Computed values

Within DFT-r2SCAN, BaMg6Zn6 [Immm] is found to have an elastic constant (C11) of 108 GPa, an elastic constant (C12) of 25.8 GPa, an elastic constant (C13) of 21.6 GPa, an elastic constant (C22) of 99.9 GPa, an elastic constant (C23) of 16.4 GPa and an elastic constant (C33) of 115 GPa.
C22H16N2O14 [P-1] was studied in r2SCAN+rVV10, where its elastic constant (C45) equals -1.7 GPa, its elastic constant (C46) equals -1.7 GPa and its elastic constant (C56) equals -2.4 GPa.
Within r2SCAN+rVV10, KSbS2 [C2/c] is found to have an elastic constant (C46) of -0.1 GPa.
Within r2SCAN+rVV10, C9H21Bi [Pc] is found to have an elastic constant (C46) of -0.6 GPa.
Within DFT-r2SCAN, ZrSiAs2 [Pm] is found to have an elastic constant (C44) of 69.4 GPa, an elastic constant (C55) of 80.5 GPa, an elastic constant (C66) of 103 GPa, an elastic constant (C15) of 6.9 GPa, an elastic constant (C25) of 3.5 GPa and an elastic constant (C35) of 13.7 GPa.
Within r2SCAN+U+rVV10, FeH10C8O12 [P-1] is found to have an elastic constant (C11) of 81.7 GPa, an elastic constant (C12) of 46.2 GPa, an elastic constant (C13) of 22.4 GPa, an elastic constant (C22) of 70.0 GPa, an elastic constant (C23) of 31.8 GPa and an elastic constant (C33) of 56.5 GPa.
Within r2SCAN+U, Sr2Fe3Sb(PO4)6 [R3] is found to have an elastic constant (C11) of 95.7 GPa, an elastic constant (C12) of 1.5 GPa, an elastic constant (C13) of 51.7 GPa, an elastic constant (C33) of 196 GPa, an elastic constant (C44) of 54.9 GPa and an elastic constant (C14) of -9.3 GPa.
Within DFT-r2SCAN, Mg3MnIr2 [Fd-3m] is found to have an elastic constant (C11) of 185 GPa, an elastic constant (C12) of 65.0 GPa and an elastic constant (C44) of 66.1 GPa.